Computed values

Compound	Space group	Method	Result
Ba3As2O	Pbam	r2SCAN+rVV10	volume of the unit cell (Z = 4) 687.1 Å³
Cu3TaO4	P-62m	r²SCAN	conventional cell volume 100.6 Å³; number of formula units Z 1; volume per atom 12.58 Å³
Na2KCsSe2	P-4m2	r²SCAN	unit-cell volume 217.7 Å³; number of atoms in the cell 6
Os17Zr54	Immm	r²SCAN	unit cell volume (Z = 2) 2938 Å³; volume per atom 20.69 Å³
Sn2Ni4Sr4Si5Ge	Cm	GGA-PBEsol	cell volume V 620.3 Å³; number of atoms in the cell 32
LaYO4	Cm	r²SCAN	unit cell volume 169.7 Å³; number of atoms in the cell 12
Ir3NdB2	P6/mmm	r²SCAN	volume of the unit cell 82.26 Å³; number of atoms in the cell 6
SnNiSc	F-43m	mBEEF	unit cell volume 229.4 Å³; number of atoms in the cell 12
Au4CdGe2S7	Cc	r²SCAN	volume of the conventional unit cell 1296 Å³; number of formula units Z 4; volume per atom 23.14 Å³
CuP2 (copper diphosphide)	P2_1/c	r2SCAN+D4	conventional cell volume 189.0 Å³; number of atoms in the cell 12
SrNa2TeI2	I4/mmm	r2SCAN+rVV10	cell volume 416.3 Å³; number of formula units Z 2; volume per atom 34.69 Å³
CeCdBi2	I4/mmm	r2SCAN+rVV10	volume of the conventional unit cell 461.4 Å³; number of formula units Z 4
Ti2SnSrO6	P4/mmm	SevenNet-l3i5 (machine-learned potential)	conventional cell volume (Z = 1) 123.3 Å³; volume per atom 12.33 Å³
Ni4Eu3Ca	P3m1	r²SCAN	cell volume V (Z = 1) 201.5 Å³; volume per atom 25.19 Å³
rock-salt ThN	Fm-3m	PET-OMat (a learned potential that was trained on PBE), at its own relaxed structure and not DFT's	conventional cell volume 138.4 Å³; number of atoms in the cell 8
Ni2KF6	Fm-3m	r²SCAN	volume of the conventional unit cell 458.3 Å³; number of atoms in the cell 36
Gd2MgSiO6	P21/c	r²SCAN	cell volume V 210.8 Å³; number of atoms in the cell 20; volume per atom 10.54 Å³
Sn3Cu2Mg3	P3m1	r²SCAN	volume of the unit cell (Z = 1) 172.2 Å³
Si5GeSn4	I-4m2	SCAN	volume of the conventional unit cell 520.5 Å³; number of formula units Z 2
BaTlAsP6	P21/m	r²SCAN	unit cell volume (18 atoms) 498.8 Å³
Ti2Sr2O5	P4/mmm	r2SCAN+U	volume of the unit cell (Z = 1) 118.0 Å³
Cu5AuAg2	Immm	GGA-PBEsol	unit-cell volume 430.3 Å³; number of atoms in the cell 32
In2Ag2Te3S	C2	PET-OMAD-S (machine-learned potential)	unit-cell volume 488.1 Å³; number of formula units Z 2
Li2KRbSe2	P4mm	r²SCAN	cell volume V 153.0 Å³; number of atoms in the cell 6